cubic perovskite barium ruthenate (Pm-3m)
functional: r²SCAN
states at the Fermi level: 0.24 per eV per atom

Cd1 Nd2 Ni2 (P4/mbm)
functional: r²SCAN
states at the Fermi level: 0.63 per eV per atom

Al1 Ce3 (P63/mmc)
functional: r²SCAN
states at the Fermi level: 1.79 per eV per atom

Rh1 Sc1 Sn2 (Cmcm)
functional: r²SCAN
states at the Fermi level: 0.46 per eV per atom

Ba1 Ru2 Si2 (I4/mmm)
functional: r²SCAN
states at the Fermi level: 0.33 per eV per atom

La2PdSn6 (Amm2)
functional: r²SCAN
states at the Fermi level: 0.28 per eV per atom

Au2 Hf3 Ni1 Zn3 (P-62m)
functional: r²SCAN
states at the Fermi level: 0.58 per eV per atom

D019 Ti3In (P63/mmc)
functional: r²SCAN
states at the Fermi level: 0.68 per eV per atom

La1 Pd4 Y1 (F-43m)
functional: r²SCAN
states at the Fermi level: 0.26 per eV per atom

Cr4 Ir5 Zn1 (P4/mmm)
functional: r²SCAN
states at the Fermi level: 0.96 per eV per atom

Ti8AlGe2 (C2/m)
functional: r²SCAN
states at the Fermi level: 0.59 per eV per atom

In3 Y5 (I4/mcm)
functional: r²SCAN
states at the Fermi level: 0.53 per eV per atom

O12 Sr4 Ti3 Zn1 (Im-3m)
functional: r²SCAN
states at the Fermi level: 0.33 per eV per atom

AgIrBr6 (C2/m)
functional: r2SCAN+rVV10
states at the Fermi level: 0.51 per eV per atom

Ag1 Cl6 Re1 (R-3)
functional: r²SCAN
states at the Fermi level: 0.47 per eV per atom

Si2 Zn1 Zr2 (C2/m)
functional: r²SCAN
states at the Fermi level: 0.25 per eV per atom